Simulation summary

Formula	Space group	Case	Theory	Bulk modulus [GPa]	experiment
ordered NaI$_{0.25}$Cl$_{0.75}$	Pm-3m	-	GGA-PBE	21	-
K$_{4}$IF$_{3}$	Pm-3m	-	GGA-PBEsol	19	-
rock salt ScAs	-	-	GGA-PBE	86	-
AgNCO	R3m	-	GGA-PBEsol	30	-
ReCo	Pmma	-	r2SCAN meta-GGA	297	-
face-centered cubic Li	-	-	PET-OMAD-S (machine-learned potential)	13	Li (Im-3m): bulk modulus 11.5 GPa (compressibility)
Au$_{2}$PdIn	P3m1	-	PET-OMAD-S (machine-learned potential)	125	-
Fe$_{2}$Co$_{3}$Ni$_{3}$	P-4m2	-	MEAM (force field)	200	-
KAg$_{3}$Br$_{4}$	Pm-3m	-	GGA-PBE	29	-
alpha-Sn	-	-	GGA-PBEsol	42	bulk modulus 42.5 GPa (semiconducting form)
LiMgAuSn	F-43m	-	GGA-PBE	61	-
GaBPSb	P3m1	-	MACE-MPA-0+D3(BJ) (machine-learned potential)	82	-
LuPdPb	P-62m	-	r2SCAN meta-GGA	97	-
Ni$_{2}$Si	I4/mmm	-	GGA-PBEsol	185	Ni2Si (orthorhombic Pbnm, Pnma): bulk modulus 147 GPa (x-ray diffraction)
Cd2ZnHgS2Se2	Pm	1 + 1 superlattice	Stillinger-Weber (force field)	64	-
CrMn$_{3}$B$_{2}$	Fmm2	-	r2SCAN meta-GGA	230	-